| crystal | space group | functional | remark | result |
|---|---|---|---|---|
| Mn4AsCl5 | P-1 | r²SCAN+U+rVV10 | - | unit-cell volume (20 atoms) 466.0 Å³; volume per atom 23.30 Å³ |
| RbCoO2 | P6_3/mmc | PET-OMat-S (machine-learned potential) | - | cell volume 99.54 Å³; number of atoms in the cell 8 |
| La4Zn2O | I4/mmm | r²SCAN+rVV10 | - | conventional cell volume (14 atoms) 372.0 Å³; volume per atom 26.57 Å³ |
| Pd4Mn5 | Immm | MACE-MPA-0 (machine-learned potential) | not the ground state | unit cell volume (Z = 2) 270.2 Å³; volume per atom 15.01 Å³ |
| Lu4FeCd3 | P4/mmm | r²SCAN | - | unit cell volume 177.7 Å³; number of atoms in the cell 8; volume per atom 22.21 Å³ |
| half-Heusler YPtBi | - | PW91 | - | unit-cell volume (12 atoms) 307.4 Å³ |
| ThCr2Si2-type LaPd2As2 | - | GGA-PBE | - | cell volume V 199.1 Å³; number of atoms in the cell 10; volume per atom 19.91 Å³ |
| Cu2SiSe3 | Imm2 | r²SCAN | - | unit cell volume (12 atoms) 248.5 Å³ |
| NiAs-type PtSn | - | LDA | - | cell volume (Z = 2) 79.36 Å³ |
| Pb2HoAl3O8 | Pn-3m | r²SCAN | - | volume of the unit cell 838.3 Å³; number of atoms in the cell 56; volume per atom 14.97 Å³ |
| AgNi2GaF8 | Cmmm | r²SCAN+U | - | cell volume V (24 atoms) 294.0 Å³ |
| Ni2GeSi | P2_1/m | PET-OMat-S (machine-learned potential) | - | volume of the unit cell 103.1 Å³; number of formula units Z 2 |
| ZrNb3C2P2 | P3m1 | GGA-PBEsol | - | volume of the conventional unit cell (Z = 1) 110.1 Å³ |
| Pb5HgSe4Te2 | P-6m2 | LDA | - | conventional cell volume 412.4 Å³; number of atoms in the cell 12 |
| La4Zn2Al | R-3m | GGA-PBEsol | - | unit cell volume (hexagonal axes, Z = 3) 575.1 Å³ |
| DyMnSn2 | Pbam | r²SCAN | - | cell volume V (Z = 12) 1103 Å³ |